Simulation summary

compound; symmetry; functional; remark; bulk over shear modulus; longitudinal sound speed [km/s]; transverse sound speed [km/s]; mean sound speed [km/s]; Debye temperature [K]; minimum lattice thermal conductivity [W/(m K)]
γ′-Ni3Ga; -; r²SCAN; metallic, and in good metals electrons carry most of the heat; 2.24; 5.94; 3.14; 3.51; 469; 1.4
BiIn2Te4; P4/nnc; r2SCAN+rVV10; -; 1.36; 2.47; 1.50; 1.66; 150; 0.28
TaPt2; I4/mmm; r²SCAN; metallic, and in good metals electrons carry most of the heat; 3.31; 4.41; 2.05; 2.30; 271; 0.74
Nb5Ru; Cmmm; r²SCAN; metallic, and in good metals electrons carry most of the heat; 2.73; 5.74; 2.85; 3.19; 369; 0.96
ScB12C2; Imma; r²SCAN; metallic, and in good metals electrons carry most of the heat; 0.99; 13.8; 9.04; 9.91; 1521; 4.7
HfZrRh2Bi2; Pm; r²SCAN; -; 2.39; 4.32; 2.24; 2.51; 267; 0.63
Pt2FeGa; I4/mmm; r²SCAN; metallic, and in good metals electrons carry most of the heat; 2.98; 4.50; 2.16; 2.43; 299; 0.84
Pt2Bi3; R-3c; r2SCAN+rVV10; metallic, and in good metals electrons carry most of the heat; 4.57; 2.97; 1.22; 1.39; 140; 0.35